Computed values

HSE06 predicts that Mg on Hf's site next to Mg on Hf's site in monoclinic HfO2 [P21/c] (remark: Mg_Hf–Mg_Hf(-4) may not be converged) has an Eb for Mg_{Hf}′′ + Mg_{Hf}′′ → (Mg_{Hf}–Mg_{Hf})′′′′ (energy cost of separating the pair) of -0.71 eV.
HSE06 gives the (Si_{N}–Mg_{Si}) defect complex in β-trisilicon tetranitride an Eb for p-type limit, EF = Ev (energy cost of separating the pair) of 9.04 eV, an Eb for EF = Ev + Eg/2 (energy cost of separating the pair) of 1.47 eV, an Eb for n-type limit, EF = Ec (energy cost of separating the pair) of -1.15 eV and an Eb for neutral pair from neutral constituents (energy cost of separating the pair) of 5.94 eV.
HSE06 gives the (N_{i}–B_{Ga}) defect complex in hexagonal gallium(III) nitride an Eb for B_{Ga}^{•} + N_{i}^{••} → (B_{Ga}–N_{i})^{•••} (energy cost of separating the pair) of 1.78 eV, an Eb for B_{Ga}^{×} + N_{i}^{••} → (B_{Ga}–N_{i})^{••} (energy cost of separating the pair) of 1.58 eV, an Eb for B_{Ga}^{×} + N_{i}^{•} → (B_{Ga}–N_{i})^{•} (energy cost of separating the pair) of 1.01 eV, an Eb for B_{Ga}^{×} + N_{i}^{×} → (B_{Ga}–N_{i})^{×} (energy cost of separating the pair) of 1.53 eV and an Eb for B_{Ga}^{×} + N_{i}′ → (B_{Ga}–N_{i})′ (energy cost of separating the pair) of 1.64 eV.
PBE0 predicts that the (H_{i}–v_{Ga}) defect complex in beta-gallia [C2/m, monoclinic] (remark: v_Ga–H_i can rearrange into a lower defect; the host may rearrange around v_Ga(-2); v_Ga can rearrange into a lower defect) has an Eb for v_{Ga}′′ + H_{i}^{•} → (v_{Ga}–H_{i})′ (energy cost of separating the pair) of 2.32 eV.
PBE0 predicts that the (Ge_{Al}–Cl_{O}) defect complex in alpha-aluminium oxide [R-3c, rhombohedral] has an Eb for Cl_{O}^{•} + Ge_{Al}^{•} → (Cl_{O}–Ge_{Al})^{••} (energy cost of separating the pair) of -0.59 eV, an Eb for Cl_{O}^{•} + Ge_{Al}′ → (Cl_{O}–Ge_{Al})^{×} (energy cost of separating the pair) of 1.19 eV and an Eb for Cl_{O}^{•} + Ge_{Al}′′ → (Cl_{O}–Ge_{Al})′ (energy cost of separating the pair) of 1.99 eV.
HSE06 predicts that Sc on Zr's site next to Sc on Zr's site in monoclinic ZrO2 [P21/c] has an Eb for Sc_{Zr}^{×} + Sc_{Zr}^{×} → (Sc_{Zr}–Sc_{Zr})^{×} (energy cost of separating the pair) of 1.22 eV and an Eb for Sc_{Zr}′ + Sc_{Zr}′ → (Sc_{Zr}–Sc_{Zr})′′ (energy cost of separating the pair) of -0.15 eV.
r2SCAN gives the (P_{Si}–F_{O}) defect complex in sinoite (disilicon dinitride oxide) an Eb for F_{O}^{•} + P_{Si}^{•} → (F_{O}–P_{Si})^{••} (energy cost of separating the pair) of -1.29 eV, an Eb for F_{O}′ + P_{Si}^{•} → (F_{O}–P_{Si})^{×} (energy cost of separating the pair) of 2.12 eV and an Eb for F_{O}′ + P_{Si}′ → (F_{O}–P_{Si})′′ (energy cost of separating the pair) of 0.96 eV.
HSE06 gives a vacancy of Si next to interstitial H in diamond cubic Si [Fd-3m] an Eb for p-type limit, EF = Ev (energy cost of separating the pair) of 1.57 eV, an Eb for EF = Ev + Eg/2 (energy cost of separating the pair) of 2.20 eV and an Eb for neutral pair from neutral constituents (energy cost of separating the pair) of 2.58 eV.
HSE06 gives the (v_{Sn}–In_{Sn}) defect complex in alpha-stannous oxide an Eb for p-type limit, EF = Ev (energy cost of separating the pair) of 0.27 eV, an Eb for EF = Ev + Eg/2 (energy cost of separating the pair) of -0.29 eV, an Eb for n-type limit, EF = Ec (energy cost of separating the pair) of -0.29 eV and an Eb for neutral pair from neutral constituents (energy cost of separating the pair) of 0.27 eV.
HSE06 gives the (v_{Al}–F_{O}) defect complex in rhombohedral lanthanum aluminum oxide [R-3c, rhombohedral] (remark: a level of F_O–v_Al may be missing) an Eb for F_{O}^{•} + v_{Al}′′′ → (F_{O}–v_{Al})′′ (energy cost of separating the pair) of 1.16 eV.
HSE06 gives the (P_{Te}–Cl_{Te}) defect complex in sphalerite zinc telluride (remark: the host may rearrange around Cl_Te–P_Te(-2); the host may rearrange around Cl_Te(-1)) an Eb for Cl_{Te}′ + P_{Te}′ → (Cl_{Te}–P_{Te})′′ (energy cost of separating the pair) of -0.12 eV.
HSE06 gives Sn on Zn's site next to a vacancy of Zn in wurtzite ZnO [P63mc] an Eb for p-type limit, EF = Ev (energy cost of separating the pair) of 0.58 eV, an Eb for EF = Ev + Eg/2 (energy cost of separating the pair) of 2.21 eV, an Eb for n-type limit, EF = Ec (energy cost of separating the pair) of 1.99 eV and an Eb for neutral pair from neutral constituents (energy cost of separating the pair) of 5.22 eV.